Calculated properties

We ran r2SCAN on Li6MgCl8 in P-42m and found that its formation energy is -2.06 eV/atom.